First-principles data

BaSrGa2Sn2 (space group P4mm, #99) by SevenNet-0 (machine-learned potential) -> shear modulus (Hill average) 4.71 GPa, Young's modulus (Hill average) 13.49 GPa, elastic constant C11 35.57 GPa, elastic constant C12 31.14 GPa, elastic constant C13 27.74 GPa, elastic constant C33 55.64 GPa